First-principles data

crystal	symmetry	case	method	remark	result
full-Heusler Fe2TiGe	Fm-3m, cubic	-	r2SCAN	-	mass density 8.18 g cm⁻³; cohesion energy 4.76 eV per atom
trigonal Ba6ZnMn2Cl6F12	P-3, trigonal	-	r2SCAN+U	-	⟨V_Bader⟩(Ba) 23.5 Å³; ⟨V_Bader⟩(Zn) 10.4 Å³; ⟨V_Bader⟩(Mn) 10.8 Å³; ⟨V_Bader⟩(Cl) 27.9 Å³; ⟨V_Bader⟩(F) 14.6 Å³
6H-perovskite Ba3MgRu2O9	-	-	r2SCAN	-	elastic tensor component C11 213 GPa; elastic tensor component C12 74.8 GPa; elastic tensor component C13 65.0 GPa; elastic tensor component C33 226 GPa; elastic tensor component C44 49.0 GPa
CdCoC2O6	R-3	-	PBEsol+DMFT	-	largest paramagnetic-state d-shell local moment at long times 2.878 μ_B; largest instantaneous d-shell moment m_inst 2.899 μ_B
InYO2	P63/mmc	-	rev-vdW-DF2	-	ΔEf -1.80 eV per atom
orthorhombic V6CrPt	Amm2, orthorhombic	-	r2SCAN	-	magnetic moment per atom 0.03 Bohr magnetons per atom
Ti3GaC4	Pm-3m	-	r2SCAN	-	mass density 5.29 g cm⁻³; E_hull (compound itself excluded from the hull) 421 meV atom⁻¹; cohesion energy 6.23 eV per atom; electronic density of states at the Fermi level N(EF) 0.26 per eV per atom
tetragonal BeCu2	I4/mmm, tetragonal	cell parameters taken from BeAu2	HSE06	-	theoretical electronic band gap 0.00 eV
cubic ordered Cd0.25Zn0.75Te	P-43m, cubic	T = 300 K	r2SCAN+rVV10	-	median free path of the heat carriers 160 nm; median phonon group velocity (heat-carrying modes) 1.8 km s⁻¹; thermal-conductivity-weighted median phonon lifetime 89 ps
MgMnSe2	Pna21	-	r2SCAN+rVV10	-	energy above the convex hull 28 meV atom⁻¹; cohesion energy 3.84 eV per atom; mass density 3.88 g cm⁻³
Pt2Si(101) on AlF3(01-12)	-	-	r2SCAN+rVV10 with HSE06 band edges	this method failed a lab check: a barrier's change between two metals on one substrate	n-type Schottky barrier 2.34 eV; p-type Schottky barrier 8.41 eV
MgPd2PtO6	Cmmm	-	r2SCAN	-	energy above the convex hull 39 meV atom⁻¹; cohesion energy 4.32 eV per atom; mass density 7.93 g cm⁻³; SOC-corrected formation energy -1.063 eV per atom
monoclinic ThSe2Cl2	C2/m, monoclinic	-	rVV10	-	V/N 29.6 A^3/atom
BaSrAs2	P-62m	-	HSE06 with spin–orbit coupling	-	Seebeck coefficient S (undoped, DOS scattering, 600 K) -379 uV/K; Seebeck coefficient S (undoped, DOS scattering, 900 K) -274 uV/K
Ba2CaOsN4	Pmmn	-	r2SCAN	-	V/N 19.0 A^3/atom
Fr2SiCl6	Fm-3m	-	r2SCAN+rVV10	-	silicon 3p occupation number per atom 2.0; chlorine 3p occupation number per atom 5.5; centre of gravity of the occupied Cl 3p states with respect to the top of the valence band -1.47 eV
Al2TeO6	P42/mnm	(201) surface	r2SCAN	-	surface energy per unit area 1.69 J/m²
h-BN	P63/mmc, hexagonal	Si(N)	the study of a defect (r2SCAN+rVV10, against HSE06's band edges, with one trapped carrier's self-interaction removed)	-	formation energy of the defect with the Fermi level at mid-gap, under growth conditions that favour it 6.43 eV
tetragonal Mo2Pd3	I4/mmm, tetragonal	-	r2SCAN-L	-	D(E) averaged from about 0.2 eV below to about 0.2 eV above EF 0.900 states/eV per atom
1L HfS2 contacted by graphite	-	-	r2SCAN+rVV10 with HSE06 band edges	this method failed a lab check: a barrier's change between two contacts, against spectra	n-type Schottky barrier 0.249 eV; p-type Schottky barrier 1.804 eV
tetragonal ZrAg5	P4/mmm, tetragonal	-	PET-OMat-S (machine-learned potential)	-	wavenumber of the lowest-lying optical phonon at the Brillouin zone centre (negative if imaginary) 57.79 cm-1
monoclinic Zr2S3	C2/m, monoclinic	-1.5% uniaxial deformation along [100]	GFN1-xTB (tight binding)	-	D(E) averaged from about 0.2 eV below to about 0.2 eV above EF 2.700 states/eV per atom; strain energy per atom 0.783 meV atom⁻¹; uniaxial stress (+ tensile, − compressive) -0.874 GPa
monoclinic Mg(HSeO3)2	P21/c, monoclinic	-	HSE06	-	theoretical electronic band gap 5.95 eV
amorphous Si–Al–O–N (24 at.% Si, 16.7 at.% Al, 31.4 at.% O and 27.8 at.% N)	-	-	r2SCAN+rVV10	a learned potential made the glass	ρ 2.931 g cm⁻³; Young's modulus 177.700 GPa; average cation CN 4.138; average bond length 1.761 Å; ΔEf -2.093 eV per atom